Calculated properties

tetragonal Sc3RuCu2 in P4/mmm, tetragonal by r2SCAN -> formation energy -0.42 eV per atom
monoclinic Y2CuSn in P2_1/m, monoclinic by r2SCAN -> formation energy -0.58 eV per atom
tetragonal Rb2ThI2Cl4 in I4/mmm, tetragonal by r²SCAN+rVV10 -> formation energy -2.16 eV per atom
tetragonal Ba2Al4Si3As in P-4m2, tetragonal by PBEsol -> formation energy -0.35 eV per atom
monoclinic Hg3S2Se in Cc, monoclinic by r2SCAN (remark: doubtful: two programs disagree under PBEsol) -> formation energy -0.21 eV per atom
monoclinic Tl3Pb2SbS6 in C2/m, monoclinic by r²SCAN+rVV10 -> formation energy -0.45 eV per atom
cubic BaYPt4 in F-43m, cubic by MS2 (remark: doubtful: it includes the strain energy of another functional's geometry) -> formation energy -0.78 eV per atom
orthorhombic BeAu2SiSe4 in I222, orthorhombic by r2SCAN -> formation energy -0.43 eV per atom